{"compound": "CuTbS2", "space_group": "No. 14", "system": "(102) face, outermost layer Cu, subsurface Tb", "method": "r²SCAN", "remark": "4f levels left out", "calculated gap at face [eV]": 1.49}
{"compound": "InYBa2Te5", "space_group": "No. 36", "method": "r2SCAN+rVV10", "mean on site force constant (Ba) [N/m]": 56, "mean on site force constant (Y) [N/m]": 93, "mean on site force constant (In) [N/m]": 112, "mean on site force constant (Te) [N/m]": 76}
{"compound": "AuAs2Te", "space_group": "P2/m", "method": "r²SCAN", "nearest neighbours (As–As) [Å]": 2.46, "nearest neighbours (Au–As) [Å]": 2.68, "nearest neighbours (Au–Te) [Å]": 2.88}
{"compound": "UHg2KCl6", "space_group": "No. 225", "method": "r2SCAN+U", "net magnetic moment [μB per atom]": 0.1}
{"compound": "BiLa3O7", "space_group": "No. 63", "method": "HSE", "calculated band gap [eV]": 2.7}
{"compound": "Ca3TeSe2", "space_group": "No. 63", "method": "r²SCAN", "density [g/cm³]": 3.78, "energy above competing phases [meV/atom]": 216, "cohesive energy [eV/atom]": 4.24}
{"compound": "Sn2(BF4)F3", "space_group": "Pnma", "system": "neutral F vacancy, site 8d at 0.16 0.5 0.86, F-rich", "method": "r2SCAN+rVV10", "unrelaxed formation energy [eV]": 5.37, "change of net moment [μB]": 1}
{"compound": "MnP-type zirconium monotelluride", "space_group": "No. 62", "method": "HSE", "calculated band gap with spin-orbit coupling [eV]": 0.00}
{"compound": "SrHCl(001)/TiO2(100) [P4_2/mnm]", "method": "r2SCAN+rVV10", "work of separation [J/m²]": 0.178, "shortest distance across [Å]": 2.85, "interface dipole [eV]": 0.106}
{"compound": "SnTlNa2Br6", "space_group": "No. 146", "method": "r2SCAN+rVV10 shifted to the HSE06 gap", "calculated onset above band gap [eV]": 0.15, "onset of direct absorption at 10 per μm [eV]": 0.77, "direct absorption at 589 nm [per μm]": 1.7, "efficiency of an ideal solar cell 0.5 μm thick by direct absorption [%]": 7.0}
{"compound": "melt-quenched amorphous S-Se-In (19 at.% Se and 10 at.% In, balance S)", "method": "r2SCAN+rVV10", "remark": "a learned potential made the glass; this method failed its lab check; its conductivities tend to be low", "Allen-Feldman thermal conductivity at 300 K [W/(m K)]": 0.149, "thermal diffusivity at 300 K [mm²/s]": 0.111}
{"compound": "HgSr5Si2", "space_group": "No. 140", "method": "r²SCAN", "formation energy [eV per atom]": -0.5}